We ran r2SCAN meta-GGA on the amorphous Ta$_{0.7}$B$_{0.3}$O$_{2.2}$/GaN insulator-semiconductor interface (remark: a learned potential made the glass) and found that its dielectric film density is 5.85 g/cm³ and its electronic dielectric constant of the gate insulator is 3.50. We ran r2SCAN meta-GGA on the amorphous Lu$_{0.7}$Hf$_{0.3}$O$_{1.2}$N$_{0.3}$/GaN insulator-semiconductor interface (remark: a learned potential made the glass) and found that its dielectric film density is 9.498 g/cm³ and its electronic dielectric constant of the gate insulator is 4.318. We ran r2SCAN meta-GGA on the amorphous Ta$_{0.8}$Hf$_{0.2}$O$_{2.4}$/GaN insulator-semiconductor interface (remark: a learned potential made the glass) and found that its dielectric film density is 7.209 g/cm³ and its electronic dielectric constant of the gate insulator is 3.856. We ran r2SCAN meta-GGA on amorphous Hf0.5In0.5O1.5N0.17 on GaN (remark: a learned potential made the glass) and found that its dielectric film density is 7.839 g/cm³ and its electronic dielectric constant of the gate insulator is 4.415. When amorphous Hf2Y2O7 on InGaAs2 is calculated with r2SCAN meta-GGA (remark: a learned potential made the glass; this method failed its lab check), the dielectric film density is 7.044 g/cm³ and the electronic dielectric constant of the gate insulator is 3.930. We ran r2SCAN meta-GGA on the amorphous Ga$_{0.9}$Ta$_{0.1}$O$_{1.6}$/4H-SiC insulator-semiconductor interface (remark: a learned potential made the glass) and found that its dielectric film density is 5.437 g/cm³ and its electronic dielectric constant of the gate insulator is 3.499. When the amorphous B$_{2}$Ti$_{2}$O$_{7}$/4H-SiC insulator-semiconductor interface is calculated with r2SCAN meta-GGA (remark: a learned potential made the glass), the dielectric film density is 2.398 g/cm³ and the electronic dielectric constant of the gate insulator is 3.129. When the amorphous Mg$_{0.6}$Hf$_{0.4}$O$_{1.4}$/Si$_{3}$Ge insulator-semiconductor interface is calculated with r2SCAN meta-GGA (remark: a learned potential made the glass; this method failed its lab check), the dielectric film density is 6.130 g/cm³ and the electronic dielectric constant of the gate insulator is 3.437. When the amorphous Ba$_{2}$Lu$_{2}$O$_{5}$/GaN insulator-semiconductor interface is calculated with r2SCAN meta-GGA (remark: a learned potential made the glass), the dielectric film density is 6.746 g/cm³ and the electronic dielectric constant of the gate insulator is 3.490. We ran r2SCAN meta-GGA on amorphous Ga0.6Ca0.4O1.11N0.12 on GaN (remark: a learned potential made the glass) and found that its dielectric film density is 4.041 g/cm³ and its electronic dielectric constant of the gate insulator is 3.383. We ran r2SCAN meta-GGA on amorphous Mg0.9Be0.1O1 on GaN (remark: a learned potential made the glass) and found that its dielectric film density is 2.868 g/cm³ and its electronic dielectric constant of the gate insulator is 2.868. We ran r2SCAN meta-GGA on the amorphous In$_{0.8}$Ta$_{0.2}$O$_{1.7}$/GaN insulator-semiconductor interface (remark: a learned potential made the glass) and found that its dielectric film density is 6.94 g/cm³ and its electronic dielectric constant of the gate insulator is 4.20. We ran r2SCAN meta-GGA on the amorphous Si$_{0.9}$Al$_{0.1}$O$_{1.19}$N$_{0.51}$/GaN insulator-semiconductor interface (remark: a learned potential made the glass) and found that its dielectric film density is 2.425 g/cm³ and its electronic dielectric constant of the gate insulator is 2.589.